{"formula": "umangite (Cu3Se2)", "xc": "r2SCAN", "nearest neighbours (Cu–Se) [Å]": 2.42}